Formula; Symmetry; System; Method; Remark; Surface energy [J/m²]
cubic perovskite CeBaO3; -; (1 1 0) slab; r2SCAN; may be polar; 2.3
In16Se7S16F; Pm, #6; (2 0 -1) slab; r2SCAN; may be polar; 0.4
RhFeTa4; P4/mcc, #124; (1 0 1) slab, 3.9 Å film; PBEsol; -; 2.8
Zr2OsPtSb2; P-4m2; (113) surface; r2SCAN; -; 1.8